[r²SCAN] Pt₇GaGe₂ [I4/mmm, No. 139]: 5d-projected electron count per Pt site in the occupied bands = 9.0, Pt 5d-band center vs. EF (occupied states) = -3.51 eV, 4s-projected electron count per Ga site in the occupied bands = 1.2, Ga 4s-band center vs. EF (occupied states) = -7.39 eV, 4p-projected electron count per Ga site in the occupied bands = 2.1, Ga 4p-band center vs. EF (occupied states) = -4.80 eV
[r2SCAN+rVV10] C₂H₁₀Ce₂F₁₀N₂ [C2/c, No. 15]: 4f-projected electron count per Ce site in the occupied bands = 0.7, band center ε_4f − E_VBM of occupied Ce states = -1.35 eV, 2p-projected electron count per C site in the occupied bands = 3.0, band center ε_2p − E_VBM of occupied C states = -3.27 eV, 2p-projected electron count per F site in the occupied bands = 5.5, band center ε_2p − E_VBM of occupied F states = -1.27 eV
[r2SCAN+U] CoRhNbO6 [P42nm]: 2p-projected electron count per O site in the occupied bands = 4.8, O 2p-band center vs. EF (occupied states) = -3.97 eV
[r²SCAN] Y₂Au₄Al [R-3m, No. 166]: 4d-projected electron count per Y site in the occupied bands = 2.1, Y 4d-band center vs. EF (occupied states) = -2.99 eV, 5d-projected electron count per Au site in the occupied bands = 9.6, Au 5d-band center vs. EF (occupied states) = -5.17 eV, 3p-projected electron count per Al site in the occupied bands = 2.6, Al 3p-band center vs. EF (occupied states) = -3.28 eV
[r²SCAN] wurtzite-stannite Cu₂CdSiSe₄: 3d-projected electron count per Cu site in the occupied bands = 9.8, band center ε_3d − E_VBM of occupied Cu states = -1.76 eV, 4d-projected electron count per Cd site in the occupied bands = 10, band center ε_4d − E_VBM of occupied Cd states = -9.07 eV, 3p-projected electron count per Si site in the occupied bands = 2.3, 4p-projected electron count per Se site in the occupied bands = 4.8
[r2SCAN+rVV10] Sn₃Sb [C222, No. 21]: 5p-projected electron count per Sb site in the occupied bands = 3.2, Sb 5p-band center vs. EF (occupied states) = -3.18 eV
[r²SCAN] V₂Cr₂C₃ [C2/m, No. 12]: 3d-projected electron count per V site in the occupied bands = 3.8, V 3d-band center vs. EF (occupied states) = -3.41 eV, 3d-projected electron count per Cr site in the occupied bands = 5.0, Cr 3d-band center vs. EF (occupied states) = -2.83 eV, 2p-projected electron count per C site in the occupied bands = 3.3, C 2p-band center vs. EF (occupied states) = -4.81 eV
[r2SCAN+rVV10] C₄H₈N₂O₅ [Pnma, No. 62]: 2p-projected electron count per N site in the occupied bands = 3.9, band center ε_2p − E_VBM of occupied N states = -5.57 eV
[r²SCAN] Ca₄Mn₃RuSi₄ [P-4m2, No. 115]: 3d-projected electron count per Mn site in the occupied bands = 5.6, Mn 3d-band center vs. EF (occupied states) = -3.19 eV, 4d-projected electron count per Ru site in the occupied bands = 7.7, Ru 4d-band center vs. EF (occupied states) = -2.54 eV, 3p-projected electron count per Si site in the occupied bands = 3.8, Si 3p-band center vs. EF (occupied states) = -2.68 eV
[r²SCAN] YZn₃ [Pnma, No. 62]: 4d-projected electron count per Y site in the occupied bands = 2.8, Y 4d-band center vs. EF (occupied states) = -1.97 eV, 3d-projected electron count per Zn site in the occupied bands = 10, Zn 3d-band center vs. EF (occupied states) = -7.31 eV
[r²SCAN] BaPtAs2 [Cmcm]: 5p-projected electron count per Ba site in the occupied bands = 6.0, Ba 5p-band center vs. EF (occupied states) = -13.38 eV, 5d-projected electron count per Pt site in the occupied bands = 9.0, Pt 5d-band center vs. EF (occupied states) = -3.63 eV, 4s-projected electron count per As site in the occupied bands = 1.8, As 4s-band center vs. EF (occupied states) = -11.02 eV
[r2SCAN+U] Co(VO)₂(PO₄)₂ [P2₁/c, No. 14]: 3d-projected electron count per Co site in the occupied bands = 7.1, band center ε_3d − E_VBM of occupied Co states = -3.24 eV, 3d-projected electron count per V site in the occupied bands = 3.0, band center ε_3d − E_VBM of occupied V states = -3.58 eV, 3p-projected electron count per P site in the occupied bands = 1.0, band center ε_3p − E_VBM of occupied P states = -6.46 eV
[r²SCAN] YAg₈Ga₄ [I4/mmm, No. 139]: 4p-projected electron count per Ga site in the occupied bands = 2.7, Ga 4p-band center vs. EF (occupied states) = -3.65 eV
[r2SCAN+rVV10] C₂₀H₁₆N₂O [P-1, No. 2]: 2p-projected electron count per C site in the occupied bands = 2.8, band center ε_2p − E_VBM of occupied C states = -4.74 eV, 1s-projected electron count per H site in the occupied bands = 0.7, band center ε_1s − E_VBM of occupied H states = -5.39 eV, 2p-projected electron count per O site in the occupied bands = 4.3, band center ε_2p − E_VBM of occupied O states = -4.96 eV
[r²SCAN] PtAu8 [I4/mmm]: 5d-projected electron count per Pt site in the occupied bands = 9.2, Pt 5d-band center vs. EF (occupied states) = -2.39 eV, 5d-projected electron count per Au site in the occupied bands = 9.8, Au 5d-band center vs. EF (occupied states) = -4.22 eV
[r²SCAN] Sr₃H₅Br [Cmcm, No. 63]: 1s-projected electron count per H site in the occupied bands = 1.7, band center ε_1s − E_VBM of occupied H states = -1.87 eV, 4p-projected electron count per Br site in the occupied bands = 5.8, band center ε_4p − E_VBM of occupied Br states = -3.70 eV
[r2SCAN+rVV10] NOClF₄ [I4cm, No. 108]: 2p-projected electron count per N site in the occupied bands = 2.4, band center ε_2p − E_VBM of occupied N states = -8.17 eV, 3p-projected electron count per Cl site in the occupied bands = 3.4, band center ε_3p − E_VBM of occupied Cl states = -4.44 eV, 2p-projected electron count per O site in the occupied bands = 3.8, band center ε_2p − E_VBM of occupied O states = -8.93 eV
[r2SCAN+rVV10] GePTe [Pnna]: 4s-projected electron count per Ge site in the occupied bands = 1.4, band center ε_4s − E_VBM of occupied Ge states = -9.25 eV, 4p-projected electron count per Ge site in the occupied bands = 2.5, band center ε_4p − E_VBM of occupied Ge states = -4.65 eV, 3p-projected electron count per P site in the occupied bands = 3.4, band center ε_3p − E_VBM of occupied P states = -3.29 eV
[r²SCAN] Na₄NpTa₃N₈ [R-3m, No. 166]: 2p-projected electron count per N site in the occupied bands = 4.1, N 2p-band center vs. EF (occupied states) = -3.80 eV
[r²SCAN] Ta6VW5 [Immm]: 5d-projected electron count per Ta site in the occupied bands = 4.0, Ta 5d-band center vs. EF (occupied states) = -2.12 eV, 3d-projected electron count per V site in the occupied bands = 3.8, V 3d-band center vs. EF (occupied states) = -1.48 eV, 5d-projected electron count per W site in the occupied bands = 5.0, W 5d-band center vs. EF (occupied states) = -2.03 eV
[r²SCAN] Ni5IrGa6 [C2/m]: 4p-projected electron count per Ga site in the occupied bands = 2.4, Ga 4p-band center vs. EF (occupied states) = -4.93 eV
[r2SCAN+rVV10] C₂₁H₂₅NO₆ [P1, No. 1]: 2p-projected electron count per C site in the occupied bands = 2.8, band center ε_2p − E_VBM of occupied C states = -4.45 eV, 1s-projected electron count per H site in the occupied bands = 0.7, band center ε_1s − E_VBM of occupied H states = -5.13 eV, 2p-projected electron count per O site in the occupied bands = 4.4, band center ε_2p − E_VBM of occupied O states = -3.64 eV
[r2SCAN+rVV10] C11H14ClNO3S [P-1]: 2p-projected electron count per C site in the occupied bands = 2.9, band center ε_2p − E_VBM of occupied C states = -4.17 eV, 1s-projected electron count per H site in the occupied bands = 0.7, band center ε_1s − E_VBM of occupied H states = -5.12 eV, 2p-projected electron count per O site in the occupied bands = 4.7, band center ε_2p − E_VBM of occupied O states = -3.20 eV
[r²SCAN] SrYGe3 [Cmcm]: 4d-projected electron count per Y site in the occupied bands = 2.1, Y 4d-band center vs. EF (occupied states) = -2.45 eV, 4s-projected electron count per Ge site in the occupied bands = 1.5, Ge 4s-band center vs. EF (occupied states) = -8.77 eV, 4p-projected electron count per Ge site in the occupied bands = 3.1, Ge 4p-band center vs. EF (occupied states) = -2.98 eV
[r2SCAN+rVV10] Na2MoS4 [P21/m]: 4d-projected electron count per Mo site in the occupied bands = 4.9, 3p-projected electron count per S site in the occupied bands = 4.6, band center ε_3p − E_VBM of occupied S states = -1.87 eV
[r²SCAN] Na₂InGaO₄ [P2/m, No. 10]: 5s-projected electron count per In site in the occupied bands = 0.5, band center ε_5s − E_VBM of occupied In states = -4.37 eV, 5p-projected electron count per In site in the occupied bands = 0.7, band center ε_5p − E_VBM of occupied In states = -2.69 eV, 4s-projected electron count per Ga site in the occupied bands = 0.6, band center ε_4s − E_VBM of occupied Ga states = -4.93 eV
[r²SCAN] ScRu₂Ge₂ [I4/mmm, No. 139]: 4p-projected electron count per Ge site in the occupied bands = 2.9, Ge 4p-band center vs. EF (occupied states) = -3.68 eV
[r²SCAN] ZnMnSe₂ [P3m1, No. 156]: 3d-projected electron count per Zn site in the occupied bands = 10, band center ε_3d − E_VBM of occupied Zn states = -6.51 eV, 3d-projected electron count per Mn site in the occupied bands = 5.3, band center ε_3d − E_VBM of occupied Mn states = -2.51 eV, 4p-projected electron count per Se site in the occupied bands = 5.1, band center ε_4p − E_VBM of occupied Se states = -2.55 eV
[r2SCAN+rVV10] C₁₆H₂₁NOTi [P-1, No. 2]: 2p-projected electron count per C site in the occupied bands = 2.9, band center ε_2p − E_VBM of occupied C states = -5.10 eV, 2p-projected electron count per O site in the occupied bands = 4.1, band center ε_2p − E_VBM of occupied O states = -6.14 eV
[r²SCAN] Pd₇SnGe₂ [I4/mmm, No. 139]: 4d-projected electron count per Pd site in the occupied bands = 9.3, Pd 4d-band center vs. EF (occupied states) = -3.34 eV, 5s-projected electron count per Sn site in the occupied bands = 1.4, Sn 5s-band center vs. EF (occupied states) = -8.03 eV, 5p-projected electron count per Sn site in the occupied bands = 2.5, Sn 5p-band center vs. EF (occupied states) = -4.15 eV
[r²SCAN] EuMgGa₃ [I-4m2, No. 119]: 5d-projected electron count per Eu site in the occupied bands = 1.7, Eu 5d-band center vs. EF (occupied states) = -2.86 eV, 4f-projected electron count per Eu site in the occupied bands = 6.8, Eu 4f-band center vs. EF (occupied states) = -0.38 eV, 4s-projected electron count per Ga site in the occupied bands = 1.1, Ga 4s-band center vs. EF (occupied states) = -6.77 eV
[r²SCAN] Sc₁₁Ir₄Sn₉ [Cmmm, No. 65]: 3d-projected electron count per Sc site in the occupied bands = 1.9, Sc 3d-band center vs. EF (occupied states) = -2.27 eV, 5d-projected electron count per Ir site in the occupied bands = 8.1, Ir 5d-band center vs. EF (occupied states) = -2.96 eV, 5s-projected electron count per Sn site in the occupied bands = 1.4, Sn 5s-band center vs. EF (occupied states) = -8.04 eV